Computed values

monoclinic In$_2$Ga$_3$AlN$_6$ (Cm, No. 8) by GGA-PBEsol -> unit cell volume 298.9 Å³, number of formula units Z 2
tetragonal Mg$_3$AgCu$_2$ (P4/mmm, No. 123) by GGA-PBEsol -> cell volume V 95.62 Å³, number of formula units Z 1
SnGe2F8 (C2/m) by r²SCAN+rVV10 -> conventional cell volume 324.9 Å³, number of atoms in the cell 22
monoclinic Mg$_3$P$_2$ (C2/m, No. 12) by GGA-PBEsol -> unit cell volume (30 atoms) 592.4 Å³
monoclinic Cu$_2$CdGeS$_2$Te$_2$ (C2, No. 5) by SOGGA -> cell volume 368.3 Å³, number of formula units Z 2
orthorhombic Rb(H$_2$SeO$_3$)(HSeO$_3$) (P2$_1$2$_1$2$_1$, No. 19) by RPBE -> conventional cell volume (48 atoms) 848.6 Å³
rutile GeO$_2$ by SCAN -> conventional cell volume (6 atoms) 56.00 Å³
orthorhombic Zr$_3$Ta$_3$Ir$_2$ (Pmm2, No. 25) by GGA-PBEsol -> cell volume (Z = 1) 142.4 Å³, volume per atom 17.80 Å³
orthorhombic ZrMo$_2$N$_4$ (Pbcm, No. 57) by r²SCAN -> conventional cell volume 316.7 Å³, number of atoms in the cell 28, volume per atom 11.31 Å³
rhombohedral Ta$_6$Nb$_6$Pd$_3$Pt (R3, No. 146) by GGA-PBEsol -> unit cell volume (hexagonal axes) 810.7 Å³, number of formula units Z 3
B1 CaO by AFQMC -> volume of the conventional unit cell 111.1 Å³, number of formula units Z 4, volume per atom 13.89 Å³
tetrataenite (FeNi) by GGA-PBE -> cell volume 22.57 Å³, number of formula units Z 1
tetragonal BaSr$_3$Ni$_4$Si$_4$ (I4mm, No. 107) by HSE -> unit cell volume 587.5 Å³, number of formula units Z 2
trigonal B$_2$TeO$_6$ (P-3, No. 147) by r²SCAN+rVV10 -> cell volume (Z = 1) 94.23 Å³
AlGeSbO6 (P312) by HSE -> conventional cell volume (9 atoms) 86.04 Å³
CeMnAsO (P4/nmm) by r²SCAN -> unit cell volume 147.0 Å³, number of atoms in the cell 8
ThBi (Pm-3m) by GGA-PBEsol -> unit cell volume 58.69 Å³, number of atoms in the cell 2, volume per atom 29.35 Å³
Bi2RuFeO6 (R3) by GGA-PBE -> cell volume V (hexagonal axes) 385.4 Å³, number of formula units Z 3, volume per atom 12.85 Å³
rhombohedral MgScCo$_3$Ni (R3m, No. 160) by GGA-PBEsol -> unit cell volume (hexagonal axes, Z = 3) 231.3 Å³
Ta3Mo5 (Imm2) by r²SCAN -> unit cell volume (16 atoms) 263.1 Å³, volume per atom 16.45 Å³
ZnBi2TiO6 (P4mm) by PBE+D3(BJ) -> cell volume (Z = 1) 135.6 Å³
orthorhombic Ru$_2$RhNiAl$_4$ (Pmm2, No. 25) by r²SCAN -> unit cell volume (8 atoms) 103.2 Å³
hexagonal CaO$_2$ (P-6m2, No. 187) by r²SCAN -> volume of the conventional unit cell 41.49 Å³, number of atoms in the cell 3, volume per atom 13.83 Å³
triclinic Ti$_6$Nb$_2$Pd (P-1, No. 2) by r²SCAN -> cell volume (Z = 2) 304.9 Å³
Sc4Cu3Al (P4/mmm) by r²SCAN -> unit-cell volume 141.4 Å³, number of atoms in the cell 8
tetragonal GeZr$_2$C$_2$Sn (I-4m2, No. 119) by HSE -> cell volume 231.0 Å³, number of formula units Z 2
trigonal NbWAl$_{10}$ (P312, No. 149) by GGA-PBE -> cell volume (12 atoms) 191.0 Å³, volume per atom 15.92 Å³
tetragonal Li$_2$CuBiS$_4$ (I-42m, No. 121) by r²SCAN -> volume of the conventional unit cell 343.3 Å³, number of formula units Z 2, volume per atom 21.46 Å³
monoclinic Ag$_2$MgSnSe$_2$Te$_2$ (C2, No. 5) by optPBE-vdW -> cell volume 504.9 Å³, number of atoms in the cell 16
fluorite-type TbO$_2$ by PET-OMat-S (machine-learned potential) -> unit-cell volume 163.7 Å³, number of formula units Z 4
hexagonal Xe (P6$_3$/mmc, No. 194) by DFT-LDA -> cell volume V (2 atoms) 98.60 Å³
hexagonal ZnSiN$_2$ (P-6m2, No. 187) by r²SCAN+D3(BJ) -> unit cell volume (4 atoms) 45.58 Å³